First-principles data

formula	space group	method	remark	result	experimental value
glassy SiTe (atomic ratio Si:Te = 44:56)	-	r2SCAN+rVV10	a learned potential made the glass	density 4.153 g/cm3; E 23.368 GPa; mean coordination number (MCN) 2.890; mean bond length 2.499 Å; energy of formation from the elements 0.044 eV per atom	-
amorphous Ge39Si11S50	-	r2SCAN+rVV10	a learned potential made the glass	density 3.222 g/cm3; E 31.1 GPa; mean coordination number (MCN) 2.97; mean bond length 2.317 Å; energy of formation from the elements -0.282 eV per atom	-
amorphous Co73Nb16Fe6Si5	-	r2SCAN	a learned potential made the glass; some cells are partly ordered	density 8.62 g/cm3	-
Mg4Te3Se	Pmn21	r2SCAN	-	density 3.65 g/cm3; energy relative to competing phases 7 meV per atom; atomization energy per atom 3.18 eV per atom	-
α-GaGeTe	-	r2SCAN+D4	-	density 5.37 g/cm3; energy relative to competing phases -3 meV per atom	density = 5.3 g/cm³ (rhombohedral, directly measured, below X-ray density)
Os4Al7Ge	P4mm	r2SCAN	-	density 10.19 g/cm3; energy relative to competing phases 65 meV per atom; atomization energy per atom 5.62 eV per atom; N(EF) 0.32 per eV per atom	-
As4 Cd1 Cu3	I-42m	r2SCAN+rVV10	-	density 7.34 g/cm3; energy relative to competing phases 288 meV per atom; atomization energy per atom 3.01 eV per atom; N(EF) 0.37 per eV per atom	-
Mn5 Sn7	I4mm	r2SCAN	-	density 7.20 g/cm3; energy relative to competing phases 79 meV per atom; atomization energy per atom 3.21 eV per atom; N(EF) 0.50 per eV per atom	-
amorphous Si45Y35B20 oxide	-	r2SCAN+rVV10	a learned potential made the glass	density 3.52 g/cm3	-
Ca1 Cd1 S2	P3m1	r2SCAN	-	density 3.64 g/cm3; energy relative to competing phases 106 meV per atom; atomization energy per atom 3.79 eV per atom	-
Cu1 Mg1 O7 V2	Cc	r2SCAN+U	-	density 3.40 g/cm3; energy relative to competing phases 7 meV per atom	-
Cu2 Hg1 In2 S2 Se3	Cm	r2SCAN	-	density 5.927 g/cm3; mean nearest-neighbor separation 2.406 Å; lattice constant a 21.26 Å; unit-cell edge length b 4.075 Å; c lattice constant 5.757 Å; β (conventional cell) 105.3 deg	-